DFT results

With r2SCAN+rVV10, we obtain for Ba₂MgP₂ (Cmc2₁, #36) (at 300 K) a lattice thermal conductivity κ_L of an individual 100 nm crystallite along the a axis of 2.9 W m⁻¹ K⁻¹, an intragrain lattice thermal conductivity along b for a grain size of 100 nm of 1.1 W m⁻¹ K⁻¹ and a lattice contribution to the thermal conductivity along c within one grain of size 100 nm of 1.7 W m⁻¹ K⁻¹.
With r2SCAN, we obtain for CuGaSeS (I2₁2₁2₁, #24) (at 300 K) a lattice thermal conductivity κ_L of an individual 100 nm crystallite along the a axis of 2.9 W m⁻¹ K⁻¹, an intragrain lattice thermal conductivity along b for a grain size of 100 nm of 3.2 W m⁻¹ K⁻¹ and a lattice contribution to the thermal conductivity along c within one grain of size 100 nm of 2.9 W m⁻¹ K⁻¹.
With r2SCAN, we obtain for SrScO(AsO₄) (C2/c, #15) (at 300 K) a lattice thermal conductivity κ_L of an individual 100 nm crystallite along the a axis of 2.5 W m⁻¹ K⁻¹, an intragrain lattice thermal conductivity along b for a grain size of 100 nm of 2.0 W m⁻¹ K⁻¹ and a lattice contribution to the thermal conductivity along c within one grain of size 100 nm of 2.3 W m⁻¹ K⁻¹.
Calculations on α-praseodymium metaborate (at 300 K) with r2SCAN yield a lattice thermal conductivity κ_L of an individual 100 nm crystallite along the a axis of 5.9 W m⁻¹ K⁻¹, an intragrain lattice thermal conductivity along b for a grain size of 100 nm of 2.8 W m⁻¹ K⁻¹ and a lattice contribution to the thermal conductivity along c within one grain of size 100 nm of 3.1 W m⁻¹ K⁻¹.
With r2SCAN+U, we obtain for MnGe(BO3)2 (R-3) (at 300 K) a lattice thermal conductivity κ_L of an individual 100 nm crystallite along the a axis of 9.7 W m⁻¹ K⁻¹, an intragrain lattice thermal conductivity along b for a grain size of 100 nm of 9.7 W m⁻¹ K⁻¹ and a lattice contribution to the thermal conductivity along c within one grain of size 100 nm of 5.2 W m⁻¹ K⁻¹.
With r2SCAN+U, we obtain for ZnMnSn2O6 (R3) (at 300 K) a lattice thermal conductivity κ_L of an individual 100 nm crystallite along the a axis of 4.4 W m⁻¹ K⁻¹, an intragrain lattice thermal conductivity along b for a grain size of 100 nm of 4.4 W m⁻¹ K⁻¹ and a lattice contribution to the thermal conductivity along c within one grain of size 100 nm of 3.1 W m⁻¹ K⁻¹.
With r2SCAN, we obtain for thorite (thorium orthosilicate) (at 600 K) a lattice thermal conductivity κ_L of an individual 100 nm crystallite along the a axis of 4.8 W m⁻¹ K⁻¹, an intragrain lattice thermal conductivity along b for a grain size of 100 nm of 4.8 W m⁻¹ K⁻¹ and a lattice contribution to the thermal conductivity along c within one grain of size 100 nm of 5.7 W m⁻¹ K⁻¹.
With r2SCAN+U, we obtain for BiFeSbO₆ (P312, #149) (at 600 K) (remark: metallic, and in good metals electrons carry most of the heat; the lattice part leaves out scattering by electrons, so may be too high) a lattice thermal conductivity κ_L of an individual 100 nm crystallite along the a axis of 2.3 W m⁻¹ K⁻¹, an intragrain lattice thermal conductivity along b for a grain size of 100 nm of 2.3 W m⁻¹ K⁻¹ and a lattice contribution to the thermal conductivity along c within one grain of size 100 nm of 1.9 W m⁻¹ K⁻¹.